Simulation summary

amorphous (SnO2)0.883(Al2O3)0.117 / r²SCAN+rVV10 (remark: a learned potential made the glass) / average Born effective charge of Al: 2.97 e / average Born effective charge of O: -2.03 e / average Born effective charge of Sn: 4.09 e
Ce3CI5 (P-1), (010) surface, ending in I over I and CeI / DFT (r2SCAN) / surface energy σ: 0.08 J/m2
klockmannite copper(II) selenide / r²SCAN + SOC (remark: The undoped crystal's own electrons and holes change the coefficient by 10 μV/K or more up to 10²¹ per cm³ at 300 K, up to 10²¹ at 600 K and up to 10²¹ at 900 K, and the second set's often at heavier doping and lower temperature too. Those values hang on the overlap, and on giving electrons and holes the same relaxation time. r2SCAN can close a real gap) / Seebeck coefficient S of the undoped material at 300 K: 8 μV/K / Seebeck coefficient S of the undoped material at 600 K: 16 μV/K / Seebeck coefficient S of the undoped material at 900 K: 25 μV/K
PdYAs (P-62m, hexagonal) / DFT (r2SCAN) / imaginary part of the dielectric constant due to interband transitions at 0.5 eV: 12 / imaginary part of the dielectric constant due to interband transitions at 0.75 eV: 8.7 / imaginary part of the dielectric constant due to interband transitions at 1 eV: 9.9 / imaginary part of the dielectric constant due to interband transitions at 1.25 eV: 11 / imaginary part of the dielectric constant due to interband transitions at 1.5 eV: 13 / imaginary part of the dielectric constant due to interband transitions at 2 eV: 16
Ti3VAl2N2 (P3m1), (11-20) surface, 7.3 Å film / DFT (PBEsol) / density of electronic states g(E) within roughly 0.2 eV on either side of the Fermi level: 0.641 states/eV per atom
NiMg14CuO16 (Pmmm, orthorhombic) / r²SCAN+U / distance to the convex hull: 13 meV/atom / mass per unit volume: 4.01 g/cc
Zn3As2O6 (Pbam) / r²SCAN shifted to the HSE06 gap / static refractive index n(0): 1.79 / electronic part of the relative permittivity (ε_el): 3.20 / refractive index at 589 nm: 1.82 / Δn (long-wavelength limit): 0.051 / birefringence at 589 nm: 0.055 / Abbe value: 31; vs expt.: refractive index 1.74 (reinerite, at 589 nm, least principal value)
Al11O15N (P1, triclinic), oxygen self-interstitial (O_{i}), in the growth that favours it most / r²SCAN with HSE06 band edges / formation energy at the VBM for charge state -1: 9.58 eV / formation energy at the VBM for charge state -2: 13.72 eV